At the r²SCAN+rVV10 level, Cr2Se2IBr (space group Pmmm) shows a unit cell volume of 295.3 Å³, a number of formula units Z of 2 and a volume per atom of 24.61 Å³.
At the r²SCAN level, IrPdAl4 intermetallic (space group C2/m) shows a unit cell volume (Z = 2) of 172.5 Å³.
According to SevenNet-0 (machine-learned potential), Sr2OTe (space group P4/nmm) has a unit cell volume of 221.7 Å³ and a number of formula units Z of 2.
At the r²SCAN level, V2BP (space group P63/mmc) shows a unit cell volume (Z = 2) of 91.76 Å³ and a volume per atom of 11.47 Å³.
At the HSE level, BaGe2O3 (space group Imma) shows a unit cell volume (24 atoms) of 448.3 Å³ and a volume per atom of 18.68 Å³.
At the HSE level, Sr3GeO4 (space group Amm2) shows a unit cell volume of 261.5 Å³, a number of formula units Z of 2 and a volume per atom of 16.34 Å³.
According to r²SCAN, ScPtAl2 intermetallic (space group Cmcm) has a unit cell volume of 276.8 Å³ and a number of atoms in the cell of 16.
At the GGA-PBEsol level, aluminum chromium nitride (Al2CrN3) (space group Cmc21) shows a unit cell volume of 257.3 Å³ and a number of atoms in the cell of 24.
At the GGA-PBE level, lanthanum titanium oxide (LaTiO3) (space group P-3m1) shows a unit cell volume of 133.8 Å³ and a number of formula units Z of 2.
At the PBE0 level, kesterite Na2ZnSnS4 shows a unit cell volume of 399.0 Å³, a number of formula units Z of 2 and a volume per atom of 24.94 Å³.
According to MACE-MPA-0 (machine-learned potential), zirconium titanium niobium germanide (Zr4Ti3NbGe4) (space group I-42m) has a unit cell volume of 438.2 Å³, a number of formula units Z of 2 and a volume per atom of 18.26 Å³.
At the GGA-PBEsol level, Zr2InC MAX phase shows a unit cell volume (Z = 2) of 143.4 Å³.
At the GGA-PBEsol level, W2Mo3 (space group R-3m) shows a unit cell volume (hexagonal axes) of 237.5 Å³, a number of formula units Z of 3 and a volume per atom of 15.84 Å³.
At the AM05 level, Sr2MgAlIn2 (space group Cm) shows a unit cell volume of 339.4 Å³, a number of formula units Z of 2 and a volume per atom of 28.28 Å³.
At the r²SCAN+rVV10 level, sodium lithium sulfide (NaLiS) (space group P4/nmm) shows a unit cell volume (6 atoms) of 103.3 Å³.
At the SevenNet-0+D3(BJ) (machine-learned potential) level, LuScS2F2 (space group Imma) shows a unit cell volume (24 atoms) of 344.3 Å³.